First-principles data

Calculations on rutile-type MnF<sub>2</sub> with DFT-LDA yield a total spin moment per formula unit of 0.00 μB.
With rev-vdW-DF2, we obtain for SrCuSF [P4/nmm] a total spin moment per formula unit of 0.00 μB.
With r²SCAN, we obtain for Li4Ti5V6S24 [R-3] (remark: the magnetic order is undecided) a total spin moment per formula unit of 6.00 μB.
With r²SCAN, we obtain for Li<sub>3</sub>AlS<sub>2</sub> [P-3m1] a total spin moment per formula unit of 0.00 μB.
With r²SCAN, we obtain for Mn2WAl [Fm-3m] a total spin moment per formula unit of 5.2 μB.
Calculations on Li<sub>4</sub>NiTeO<sub>6</sub> [C2] with PBE+U (remark: another spin order may be lower) yield a total spin moment per formula unit of 2.00 μB.
With r²SCAN, we obtain for Hf<sub>5</sub>Mn<sub>4</sub>Pt [P4/mmm] a total spin moment per formula unit of 0.00 μB.
With r²SCAN+rVV10, we obtain for kesterite-type Ag<sub>2</sub>ZnGeSe<sub>4</sub> a total spin moment per formula unit of 0.00 μB.
Calculations on Ag<sub>16</sub>GaB<sub>15</sub>Se<sub>32</sub> [I-4] with r²SCANh yield a total spin moment per formula unit of 0.00 μB.
With GGA-PBEsol, we obtain for CrHfCN [Fdd2] (remark: doubtful: it relaxed to a cell whose proportions differ from the given one's by over 8%; another spin order may be lower) a total spin moment per formula unit of 2.27 μB.
Calculations on NaScSe<sub>2</sub> [R-3m] with HSEsol yield a total spin moment per formula unit of 0.00 μB.
With r²SCAN, we obtain for RbLiZnO<sub>2</sub> [I-4m2] a total spin moment per formula unit of 0.00 μB.
With r²SCAN, we obtain for MgIr<sub>2</sub>Se<sub>4</sub> [Fd-3m] a total spin moment per formula unit of 0.00 μB.
With r²SCANh, we obtain for LuTaO4 [Pnc2] a total spin moment per formula unit of 0.00 μB.
Calculations on CsAgFe<sub>2</sub>I<sub>8</sub> [P-3] with r²SCAN+U+rVV10 yield a total spin moment per formula unit of 0.00 μB.
With WC, we obtain for Mn<sub>2</sub>NiZnAl<sub>4</sub> [Pmmm] (remark: another spin order may be lower) a total spin moment per formula unit of 4.51 μB.